Simulation summary

r2SCAN+D3 gives AlSb (F-43m) a NAC-corrected ω_max at Γ of 339 cm-1 and a ν_LO(Γ) of 339 cm-1. In experiments on it, the zone-centre LO phonon is 345 cm⁻¹ (zincblende, 298 K).
revPBE+D3 gives corundum-type Mg4Ta2O9 (P-3c1) a NAC-corrected ω_max at Γ of 803 cm-1.